ScTiB4 in P6/mmm; r2SCAN; volume of the conventional unit cell: 55.44 Å³; number of atoms in the cell: 6
antiperovskite Y3InC; PET-MAD-S 1.6 (machine-learned potential); volume of the conventional unit cell: 118.8 Å³; number of formula units Z: 1
NaCl·H2O in Pmma; r²SCAN+rVV10; volume of the conventional unit cell: 137.0 Å³; number of atoms in the cell: 10
InScB2N4 in I-42m; r²SCAN+D3(BJ); volume of the conventional unit cell: 154.1 Å³; number of formula units Z: 2
HfPtSi2 in Pmn21; PET-OMAD-S (machine-learned potential); volume of the conventional unit cell: 121.7 Å³; number of formula units Z: 2; volume per atom: 15.21 Å³
CsHg2Br4 in P1; r²SCAN+rVV10; volume of the conventional unit cell: 514.2 Å³; number of atoms in the cell: 14
NiO in Fm-3m; r2SCAN; volume of the conventional unit cell (Z = 4): 72.16 Å³; volume per atom: 9.020 Å³
Nb2CSi in P63/mmc; PBEsol; volume of the conventional unit cell (Z = 2): 109.1 Å³; volume per atom: 13.64 Å³